Calculated properties

β-lithium boron nitride, N on the B site, in the growth limit that most favours this defect
functional: r²SCAN with HSE06 band edges
E$_{form}$ (E$_F$ at midgap): 2.15 eV

CuAu-ordered copper indium sulfide (space group P$\bar{4}$m2, No. 115), Dy-for-In substitution, in the growth limit that most favours this defect
functional: r²SCAN with HSE06 band edges
E$_{form}$ (E$_F$ at midgap): 0.93 eV

barium yttrium tantalate (Ba$_2$YTaO$_6$) (space group Fm$\bar{3}$m, No. 225), vacancy on the Ba sublattice, in the growth limit that most favours this defect
functional: r²SCAN with HSE06 band edges
remark: further charges may be stable; The perfect crystal gains by a distortion that a defect or a carrier set off in another calculation, so it is probably unstable at 0 K, and these numbers are for the undistorted form
E$_{form}$ (E$_F$ at midgap): 0.04 eV

Rb2Sb2Se3S (space group P1), N on S's site, in the growth that favours it most
functional: r²SCAN+rVV10 with HSE06 band edges
E$_{form}$ (E$_F$ at midgap): 2.65 eV

Mg3TeO6 (space group R3), Li on Mg's site, site 3a at 0 0 0.49, in the growth that favours it most
functional: r²SCAN with HSE06 band edges
remark: further charges may be stable
E$_{form}$ (E$_F$ at midgap): 0.83 eV

CdZn$_4$Se$_4$S (space group Imm2, No. 44), Cd on the Zn site, 4d position, fractional coordinates 0, 0.2, 0.02, optimal growth conditions for forming this defect
functional: r²SCAN with HSE06 band edges
E$_{form}$ (E$_F$ at midgap): 0.11 eV

novgorodovaite (Ca$_2$(C$_2$O$_4$)Cl$_2$·2H$_2$O), vacancy on the Ca sublattice, atomic chemical potentials pinned by the products of host decomposition
functional: r²SCAN with HSE06 band edges
remark: further charges may be stable
E$_{form}$ (E$_F$ at midgap): 2.71 eV

rutile hafnium oxide, C-for-O substitution, in the growth limit that most favours this defect
functional: r²SCAN with HSE06 band edges
remark: further charges may be stable
E$_{form}$ (E$_F$ at midgap): 4.57 eV

3R-molybdenum sulfide selenide (space group R3m, No. 160), N-for-S substitution, in the growth limit that most favours this defect
functional: r²SCAN+rVV10 with HSE06 band edges
E$_{form}$ (E$_F$ at midgap): 1.15 eV

CdIn$_4$P$_4$Se (space group R3m, No. 160), Cd on the In site, Wyckoff site 3a, (x, y, z) = (0, 0, 0.59), atomic chemical potentials minimizing the defect formation energy
functional: r²SCAN+rVV10 with HSE06 band edges
E$_{form}$ (E$_F$ at midgap): 0.18 eV

sulvanite (Cu$_3$VS$_4$), Fe-for-Cu substitution, in the growth limit that most favours this defect
functional: r²SCAN with HSE06 band edges
E$_{form}$ (E$_F$ at midgap): 0.05 eV

Zn$_2$Si$_2$AsP$_3$ (space group C2, No. 5), Si on the Zn site, in the growth limit that most favours this defect
functional: r²SCAN with HSE06 band edges
E$_{form}$ (E$_F$ at midgap): 1.22 eV

C$_{10}$H$_{10}$Na$_2$O$_8$S$_2$ (space group P2$_1$/c, No. 14), vacancy on the C sublattice, Wyckoff 4e, x = 0.49, y = 0.13, z = 0.85, equilibrated with the competing phases the compound would decompose into
functional: r²SCAN+rVV10 with HSE06 band edges
E$_{form}$ (E$_F$ at midgap): 0.14 eV

BaMgBiF (space group P4/nmm, No. 129), vacancy on the Bi sublattice, in the growth limit that most favours this defect
functional: r²SCAN+rVV10 with HSE06 band edges
E$_{form}$ (E$_F$ at midgap): 1.08 eV

CaTiSiO5 (space group C2/c), Ti on Ca's site, in the growth that favours it most
functional: r²SCAN with HSE06 band edges
remark: further charges may be stable
E$_{form}$ (E$_F$ at midgap): -1.22 eV

La$_2$O$_2$(O$_2$) (space group C2/m, No. 12), F-for-O substitution, Wyckoff position 4i (0.15, 0, 0.86), chemical potentials set by the decomposition products
functional: r²SCAN with HSE06 band edges
remark: further charges may be stable
E$_{form}$ (E$_F$ at midgap): 0.36 eV